DFT results

r2SCAN predicts that Ga₈La₃ [Immm, #71] has a N(EF) of 0.27 per eV per atom.
r2SCAN+rVV10 predicts that GaCdIBr₄ [C2/m, #12] has a distance to the convex hull of 84 meV atom⁻¹, a cohesive energy per atom of 2.50 eV/atom, a mass per unit volume of 3.73 g cm⁻³ and a formation enthalpy with spin-orbit coupling of -0.819 eV/atom.
r2SCAN+rVV10 predicts that ZrCe₃K₄S₈ [R-3m, #166] has a magnetic moment at the Ce site of 1.03 μ_B and a magnetic moment at the Zr site of 0.38 μ_B.
r2SCAN gives K₈CmO₆ [R-3, #148] a ΔEf of -1.54 eV/atom.
r2SCAN + SOC gives Ni₁₄MnAs [P4/mmm, #123] a spin magnetization μ₀M of 0.83 T.
r2SCAN gives pyrite-type rhodium diselenide [Pa-3, #205] a minimum rhodium–selenium bond distance d_min of 2.51 Å.
r2SCAN gives Ga₂NiFe₅ [I4/mmm, #139] (under biaxial strain of -1% in the (100) plane) a lowest zone-centre optic mode frequency (negative when imaginary) of 100.1 1/cm.
a search for surface states (r2SCAN) gives cubic boron monoarsenide [F-43m, #216] a calculated extent of unoccupied surface states into the band gap of 0.90 eV, a calculated extent of occupied surface states into the band gap of 0.00 eV and a calculated portion of the bandgap spanned by surface states of 0.90 eV.
HSE06 gives U₂RaO₇ [I4₁/amd, #141] a calculated direct gap Eg^dir of 4.08 eV, a bandgap calculated with spin–orbit coupling (SOC) of 3.67 eV and a calculated direct band gap with SOC of 3.67 eV.
r2SCAN predicts that Au₅Mg₆ [Immm, #71] has a ħω_p of 6.21 eV, a Fermi velocity vF (rms) of 9.74 ×10⁵ m/s, a ρ0 × λ of 12.9 ×10⁻¹⁶ Ω m², a minimum plasma frequency of 5.80 eV, a maximum Drude plasma frequency of 6.46 eV and a resistivity–mean free path product along the best axis of 12.0 ×10⁻¹⁶ Ω m².
r2SCAN+rVV10 gives Dy3TmS6 [R-3] a minimum thulium–sulfur bond distance d_min of 2.63 Å and a minimum dysprosium–sulfur bond distance d_min of 2.69 Å.
PBEsol predicts that RhCa₂ [I4/mmm, #139] has an intrinsic resistivity at 300 K of 5.5 μΩ cm.